First-principles data

When orthorhombic Er₂BaSe₄ [Pnma] (T = 600 K) is calculated with r²SCAN+rVV10, the lattice component of thermal conductivity (κ_l) is 1.3 W/mK, the isotopically pure lattice thermal conductivity is 1.3 W/mK, the phonon thermal conductivity for a grain size of 100 nm is 1.1 W/mK, the phononic thermal diffusivity is 0.90 mm²/s, the isochoric volumetric heat capacity is 1.47 MJ/(m³ K) and the C_v-weighted anharmonic phonon linewidth as % of frequency is 2.6.

When Ca3WO6 [R-3] (at 600 K) is calculated with DFT (r2SCAN), the lattice thermal conductivity along the a axis is 3.5 W/mK, the lattice thermal conductivity along [010] is 3.5 W/mK and the κ_lat (c axis) is 3.2 W/mK.

We ran r²SCAN+U on trigonal NiGeTeO₆ [P3̄1c] (T = 600 K) and found that its lattice thermal conductivity along the a axis is 7.3 W/mK, its lattice thermal conductivity along [010] is 7.3 W/mK and its κ_lat (c axis) is 5.1 W/mK.

When tetragonal VTaZrO₆ [P4₂nm] (T = 300 K) is calculated with r²SCAN+U, the lattice thermal conductivity along the a axis is 7.7 W/mK, the lattice thermal conductivity along [010] is 7.7 W/mK and the κ_lat (c axis) is 6.4 W/mK.

When tetragonal MnZnMg₆O₈ [P4/mmm] (T = 600 K) is calculated with r²SCAN+U, the lattice component of thermal conductivity (κ_l) is 9.7 W/mK, the isotopically pure lattice thermal conductivity is 9.8 W/mK, the phonon thermal conductivity for a grain size of 100 nm is 5.7 W/mK, the phononic thermal diffusivity is 2.4 mm²/s, the isochoric volumetric heat capacity is 4.02 MJ/(m³ K) and the C_v-weighted anharmonic phonon linewidth as % of frequency is 3.7.

When Na2Fe2OSe2 [I4/mmm] (at 300 K) is calculated with DFT (r2SCAN), the lattice thermal conductivity along the a axis is 4.0 W/mK, the lattice thermal conductivity along [010] is 4.0 W/mK and the κ_lat (c axis) is 1.5 W/mK.

We ran DFT (r2SCAN) on alpha-cobalt metal [P6₃/mmc] (T = 300 K) (remark: metallic, and in good metals electrons carry most of the heat; the lattice part leaves out scattering by electrons, so may be too high) and found that its lattice component of thermal conductivity (κ_l) is 23 W/mK, its isotopically pure lattice thermal conductivity is 23 W/mK, its phonon thermal conductivity for a grain size of 100 nm is 19 W/mK, its phononic thermal diffusivity is 6.5 mm²/s, its isochoric volumetric heat capacity is 3.61 MJ/(m³ K) and its C_v-weighted anharmonic phonon linewidth as % of frequency is 1.2. Experiment gives it a thermal conductivity of 100 W/(m K) (300 K).

We ran DFT (r2SCAN) on monoclinic LaAs₂P₃ [P2₁/m] (T = 300 K) and found that its lattice component of thermal conductivity (κ_l) is 2.4 W/mK, its isotopically pure lattice thermal conductivity is 2.4 W/mK, its phonon thermal conductivity for a grain size of 100 nm is 1.8 W/mK, its phononic thermal diffusivity is 1.4 mm²/s, its isochoric volumetric heat capacity is 1.66 MJ/(m³ K) and its C_v-weighted anharmonic phonon linewidth as % of frequency is 1.8.

When orthorhombic Ti₂Mg₃O₇ [Cmc2₁] (T = 300 K) is calculated with DFT (r2SCAN), the lattice component of thermal conductivity (κ_l) is 3.8 W/mK, the isotopically pure lattice thermal conductivity is 3.8 W/mK, the phonon thermal conductivity for a grain size of 100 nm is 3.1 W/mK, the phononic thermal diffusivity is 1.2 mm²/s, the isochoric volumetric heat capacity is 3.07 MJ/(m³ K) and the C_v-weighted anharmonic phonon linewidth as % of frequency is 3.2.

We ran DFT (r2SCAN) on Ba3Al2N4 [C2/c] (at 300 K) and found that its lattice component of thermal conductivity (κ_l) is 2.1 W/mK, its isotopically pure lattice thermal conductivity is 2.1 W/mK, its phonon thermal conductivity for a grain size of 100 nm is 1.8 W/mK, its phononic thermal diffusivity is 1.1 mm²/s, its isochoric volumetric heat capacity is 1.90 MJ/(m³ K) and its C_v-weighted anharmonic phonon linewidth as % of frequency is 2.6.

We ran r²SCAN+rVV10 on rhombohedral MoTeSe [R3m] (T = 600 K) and found that its lattice thermal conductivity along the a axis is 16 W/mK, its lattice thermal conductivity along [010] is 16 W/mK and its κ_lat (c axis) is 1.1 W/mK.

When monoclinic lanthanum monosilicate (T = 600 K) is calculated with DFT (r2SCAN), the lattice component of thermal conductivity (κ_l) is 1.3 W/mK, the isotopically pure lattice thermal conductivity is 1.3 W/mK, the phonon thermal conductivity for a grain size of 100 nm is 1.2 W/mK, the phononic thermal diffusivity is 0.52 mm²/s, the isochoric volumetric heat capacity is 2.57 MJ/(m³ K) and the C_v-weighted anharmonic phonon linewidth as % of frequency is 7.7.

When trigonal AlFeAg₂O₄ [P3̄m1] (T = 300 K) is calculated with r²SCAN+U, the lattice component of thermal conductivity (κ_l) is 26 W/mK, the isotopically pure lattice thermal conductivity is 26 W/mK, the phonon thermal conductivity for a grain size of 100 nm is 16 W/mK, the phononic thermal diffusivity is 9.4 mm²/s, the isochoric volumetric heat capacity is 2.74 MJ/(m³ K) and the C_v-weighted anharmonic phonon linewidth as % of frequency is 1.2.

We ran DFT (r2SCAN) on Ba3SiO5 [I4/mcm] (at 300 K) and found that its lattice component of thermal conductivity (κ_l) is 1.4 W/mK, its isotopically pure lattice thermal conductivity is 1.4 W/mK, its phonon thermal conductivity for a grain size of 100 nm is 1.3 W/mK, its phononic thermal diffusivity is 0.72 mm²/s and its isochoric volumetric heat capacity is 2.00 MJ/(m³ K).

When rhombohedral Mn₃PSe₈ [R3̄m] (T = 300 K) is calculated with r²SCAN+rVV10, the lattice component of thermal conductivity (κ_l) is 15 W/mK, the isotopically pure lattice thermal conductivity is 15 W/mK, the phonon thermal conductivity for a grain size of 100 nm is 8.0 W/mK, the phononic thermal diffusivity is 8.1 mm²/s, the isochoric volumetric heat capacity is 1.81 MJ/(m³ K) and the C_v-weighted anharmonic phonon linewidth as % of frequency is 0.81.

We ran DFT (r2SCAN) on MnHC2O3 [P21/c] (at 300 K) and found that its lattice thermal conductivity along the a axis is 2.0 W/mK, its lattice thermal conductivity along [010] is 1.8 W/mK and its κ_lat (c axis) is 2.3 W/mK.